Calculated properties

At the r²SCAN level, Na3In3SeS5 [P31m, No. 157] (at 0.5 GPa) shows a frequency of the lowest Γ-point optical mode (negative values denote imaginary frequencies) of 84.02 cm⁻¹.
According to HSE, Mg2La2Pd [I4/mmm] (+3% biaxial strain in the (001) plane, other dimensions held) has a frequency of the lowest Γ-point optical mode (negative values denote imaginary frequencies) of 43.92 cm⁻¹.
According to r²SCAN, TaNiGa [I4mm, No. 107] has a frequency of the lowest Γ-point optical mode (negative values denote imaginary frequencies) of 140.7 cm⁻¹, a phonon-limited basal-plane resistivity at 300 K of 17.21 μΩ-cm, a 300 K lattice-scattering resistivity along c of 13.13 μΩ-cm, an electron-phonon coupling constant λ of 0.350 and an electron mean free path λ (300 K) of 8.686 nm.
According to PET-OMAD-S+D3(BJ) (machine-learned potential), 2H-SnS2 [P-3m1, No. 164] (+0.75% shear strain between [0001] and [11-20]) (remark: doubtful: it relaxed to a cell whose proportions differ from the given one's by over 8%) has a frequency of the lowest Γ-point optical mode (negative values denote imaginary frequencies) of 210.2 cm⁻¹.
According to GGA-PBEsol, Ni2CuAl3 [P-3m1] (on the lattice of Pd2CuAl3) has a frequency of the lowest Γ-point optical mode (negative values denote imaginary frequencies) of 75.66 cm⁻¹.